ScRh₂Al in Fm-3m, No. 225 was studied in r2SCAN, where its ħω_max equals 48 meV.
Within PBEsol + spin-orbit coupling, Ta₂Te in P4/nmm, No. 129 is found to have a ħω_max of 23 meV.
Within PBEsol + spin-orbit coupling, PtTe₂ (platinum ditelluride) in P-3m1, No. 164 is found to have a ħω_max of 22 meV.
Hf in P63/mmc was studied in PBEsol + spin-orbit coupling, where its ħω_max equals 16 meV.